DFT results

Compound; Symmetry; Case; Functional; Remark; net magnetization [μB per atom]
Co₃Pd₅; P4/mmm; -; PBEsol; -; 0.94
V₃MnRu₄; Pmmm; -; r2SCAN; -; 0.00
perovskite MnTiO₃; -; (001) surface plane, d_slab = 10.2 Å; PBEsol; not the ground state; 1.00
Sr₆PdSb₂; P6̄2m; -; r2SCAN+rVV10; -; 0.08
K8Ag2MoS8; C2; -; r2SCAN; -; 0.00
CaMn2SnO6; R3; -; r2SCAN+U; -; 0.80
MnGe₂I₆; C2/m; at the lattice parameters of MgGe₂I₆; SCAN+rVV10; -; 0.56
KNaPdTe2; Cmc21; -; r2SCAN+rVV10; -; 0.00
ZrRu₂N; P4/nmm; at the lattice parameters of ZrNb₂N; PBEsol+SOC; -; 0.12
CaFeSb₂O₆; R3; -; HSE12s; -; 0.40
Ta₂MnS₂Se₄; P3m1; -; r2SCAN; -; 0.50
TlWOCl₄; C2/m; -; r2SCAN+U+rVV10; -; 0.00